{"compound": "Rb2PuO2Br4", "space_group": "C2/m", "method": "r²SCAN+U", "energy above hull [meV/atom]": 103, "density [g/cm³]": 4.47}
{"compound": "TlAg2MoBr8", "space_group": "P-1", "method": "r²SCAN+U+rVV10", "energy above hull [meV/atom]": 9, "density [g/cm³]": 5.61, "formation energy with spin-orbit coupling [eV/atom]": -0.620}
{"compound": "C2H6N4S", "space_group": "P-1", "method": "r²SCAN+rVV10", "energy above hull [meV/atom]": 41, "cohesive energy [eV/atom]": 4.19, "density [g/cm³]": 1.46}
{"compound": "NpSb3S6", "space_group": "P21/m", "method": "r²SCAN+rVV10", "energy above hull [meV/atom]": 14, "cohesive energy [eV/atom]": 3.94, "density [g/cm³]": 5.32, "formation energy with spin-orbit coupling [eV/atom]": -0.740}
{"compound": "Rb6TeO6", "space_group": "R-3", "method": "DFT (r2SCAN)", "energy above hull [meV/atom]": 4, "cohesive energy [eV/atom]": 3.27, "density [g/cm³]": 4.57, "formation energy with spin-orbit coupling [eV/atom]": -1.436}
{"compound": "Fr2KYCl6", "space_group": "Fm-3m", "method": "r²SCAN+rVV10", "energy above hull [meV/atom]": 0.0, "density [g/cm³]": 3.81, "formation energy with spin-orbit coupling [eV/atom]": -2.527}
{"compound": "BaSrSeS", "space_group": "R3m", "method": "r²SCAN+rVV10", "energy above hull [meV/atom]": 29, "cohesive energy [eV/atom]": 4.90, "density [g/cm³]": 4.43}
{"compound": "La2Bi4O9", "space_group": "C2", "method": "DFT (r2SCAN)", "energy above hull [meV/atom]": 58, "cohesive energy [eV/atom]": 4.92, "density [g/cm³]": 8.25, "formation energy with spin-orbit coupling [eV/atom]": -1.974}
{"compound": "RbMg2Cd2Sb3", "space_group": "Pmmm", "method": "r²SCAN+rVV10", "energy above hull [meV/atom]": 0.0, "cohesive energy [eV/atom]": 2.38, "density [g/cm³]": 4.90, "formation energy with spin-orbit coupling [eV/atom]": -0.437}
{"compound": "Rb2BaOsO4", "space_group": "I-4", "method": "DFT (r2SCAN)", "energy above hull [meV/atom]": 34, "cohesive energy [eV/atom]": 4.64, "density [g/cm³]": 6.15, "formation energy with spin-orbit coupling [eV/atom]": -1.765}
{"compound": "PbTiWO6", "space_group": "P-31c", "method": "DFT (r2SCAN)", "energy above hull [meV/atom]": 32, "cohesive energy [eV/atom]": 6.08, "density [g/cm³]": 7.17, "formation energy with spin-orbit coupling [eV/atom]": -2.420}
{"compound": "C18H9Cl2N3O3", "space_group": "P-1", "method": "r²SCAN+rVV10", "energy above hull [meV/atom]": 383, "cohesive energy [eV/atom]": 5.35, "density [g/cm³]": 1.65}
{"compound": "RbLiAgBr3", "space_group": "P21/m", "method": "r²SCAN+rVV10", "energy above hull [meV/atom]": 30, "cohesive energy [eV/atom]": 3.04, "density [g/cm³]": 4.26}
{"compound": "CaAg(CO3)2", "space_group": "C2/c", "method": "DFT (r2SCAN)", "energy above hull [meV/atom]": 35, "cohesive energy [eV/atom]": 5.37, "density [g/cm³]": 3.62}
{"compound": "Ho5O4(TeO3)2Cl3", "space_group": "C2/m", "method": "DFT (r2SCAN)", "remark": "4f levels left out", "energy above hull [meV/atom]": 0.0, "density [g/cm³]": 6.80, "formation energy with spin-orbit coupling [eV/atom]": -2.936}
{"compound": "Mn2P5O16", "space_group": "P2/c", "method": "r²SCAN+U", "energy above hull [meV/atom]": 14, "density [g/cm³]": 2.82}
{"compound": "Li7PaO6", "space_group": "P1", "method": "DFT (r2SCAN)", "energy above hull [meV/atom]": 0.0, "cohesive energy [eV/atom]": 4.97, "density [g/cm³]": 4.40, "formation energy with spin-orbit coupling [eV/atom]": -2.520}
{"compound": "C11H13BrO2Se", "space_group": "Cc", "method": "r²SCAN+rVV10", "energy above hull [meV/atom]": 211, "cohesive energy [eV/atom]": 4.61, "density [g/cm³]": 1.96}
{"compound": "RbNiCl3", "space_group": "P63/mmc", "method": "r²SCAN+U", "energy above hull [meV/atom]": 0.0, "density [g/cm³]": 3.31}
{"compound": "Rb2NaLiTe2", "space_group": "Ibam", "method": "r²SCAN+rVV10", "energy above hull [meV/atom]": 8, "cohesive energy [eV/atom]": 2.79, "density [g/cm³]": 3.69, "formation energy with spin-orbit coupling [eV/atom]": -1.216}
{"compound": "Rb6MgBr8", "space_group": "Fm-3m", "method": "r²SCAN+rVV10", "energy above hull [meV/atom]": 37, "cohesive energy [eV/atom]": 3.15, "density [g/cm³]": 3.20}
{"compound": "CsPuCl5", "space_group": "Immm", "method": "r²SCAN+U", "energy above hull [meV/atom]": 41, "density [g/cm³]": 3.80}
{"compound": "Na2CeMnS4", "space_group": "Imma", "method": "DFT (r2SCAN)", "energy above hull [meV/atom]": 33, "cohesive energy [eV/atom]": 4.24, "density [g/cm³]": 3.57}
{"compound": "Mn3OF5", "space_group": "P1", "method": "r²SCAN+U", "energy above hull [meV/atom]": 36, "density [g/cm³]": 4.14}
{"compound": "MgMnTe2", "space_group": "R3m", "method": "r²SCAN+rVV10", "energy above hull [meV/atom]": 23, "cohesive energy [eV/atom]": 3.35, "density [g/cm³]": 4.31, "formation energy with spin-orbit coupling [eV/atom]": -0.766}
{"compound": "Sr2GeSe2S2", "space_group": "Ama2", "method": "r²SCAN+rVV10", "energy above hull [meV/atom]": 0.0, "cohesive energy [eV/atom]": 4.39, "density [g/cm³]": 4.18}
{"compound": "KNaPu2Br8", "space_group": "P2/m", "method": "r²SCAN+rVV10", "energy above hull [meV/atom]": 66, "cohesive energy [eV/atom]": 3.65, "density [g/cm³]": 4.71, "formation energy with spin-orbit coupling [eV/atom]": -1.851}
{"compound": "RbNa2CeBr6", "space_group": "R3", "method": "r²SCAN+U", "energy above hull [meV/atom]": 33, "density [g/cm³]": 3.54}
{"compound": "ZnTa4S8", "space_group": "F-43m", "method": "DFT (r2SCAN)", "energy above hull [meV/atom]": 16, "cohesive energy [eV/atom]": 5.56, "density [g/cm³]": 6.96, "formation energy with spin-orbit coupling [eV/atom]": -1.175}
{"compound": "CeErS3", "space_group": "P21/m", "method": "DFT (r2SCAN)", "remark": "4f levels left out", "energy above hull [meV/atom]": 2, "density [g/cm³]": 5.81, "net moment without the 4f moments of Er [μB per formula unit]": 1}
{"compound": "Ca7RuN6", "space_group": "Pbcn", "method": "DFT (r2SCAN)", "energy above hull [meV/atom]": 100, "cohesive energy [eV/atom]": 4.34, "density [g/cm³]": 3.46}
{"compound": "TmSI", "space_group": "Pmmn", "method": "r²SCAN+rVV10", "remark": "4f levels left out", "energy above hull [meV/atom]": 0.0, "density [g/cm³]": 5.56, "formation energy with spin-orbit coupling [eV/atom]": -2.058}